r2SCAN meta-GGA predicts that Li2HfTiPt2Ga2 [P-4m2] has an electron density-of-states effective mass of 1.4 m0, an electron effective density of states (Nc) at room temperature of 4.1e+19 per cm³, an E_CB2 − E_CB1 of 0.01 eV, a hole effective mass mh* of 0.96 m0, a mdh* of 5.9 m0 and an effective density of states at the valence band edge at room temperature of 3.6e+20 per cm³.
r²SCAN+rVV10 predicts that Ba2Bi2O2Te3 [C2/m] has an electron density-of-states effective mass of 1.6 m0, an electron effective density of states (Nc) at room temperature of 5.2e+19 per cm³, an E_CB2 − E_CB1 of 0.13 eV, a hole effective mass mh* of 0.37 m0, a mdh* of 0.80 m0 and an effective density of states at the valence band edge at room temperature of 1.8e+19 per cm³.